Computed values

r2SCAN meta-GGA predicts that Cd5ZnO6 (C2/m, #12) has a G of 54.6 GPa, an elastic modulus of 146 GPa, a negative ratio of transverse to axial strain of 0.34, a mass density of 8.02 g cm⁻³, a bulk modulus of 152 GPa and a universal anisotropy index (5G_V/GR + KV/KR − 6) of 0.02.
HSE06 + SOC predicts that the Hg0.0625Zn0.9375S0.8125Te0.1875/GaP0.4375As0.5625 heterojunction, coherently strained to (110)-oriented Ge has an Ev(Hg0.0625Zn0.9375S0.8125Te0.1875) - Ev(GaAs0.5625P0.4375) of -0.697 eV, a theoretical band gap of Hg0.0625Zn0.9375S0.8125Te0.1875 of 2.085 eV and a theoretical band gap of GaP0.4375As0.5625 of 1.595 eV.